{"formula": "LaAl₀.₂₅Sc₀.₇₅O₃/CaZrO₃ heterostructure grown on CaZrO₃(001)", "xc": "a dielectric-dependent hybrid with spin–orbit coupling", "ΔE_v (first layer relative to the second layer) [eV]": 0.538, "theoretical E_g(first layer) [eV]": 6.267, "theoretical E_g(second layer) [eV]": 6.155}
{"formula": "β-AlIn₀.₂₅Ga₀.₇₅O₃/β-Ga₂O₃ heterostructure grown on β-Ga₂O₃(010)", "xc": "a dielectric-dependent hybrid with spin–orbit coupling", "remark": "this method failed a lab check: barrier for holes", "ΔE_v (first layer relative to the second layer) [eV]": -0.0690}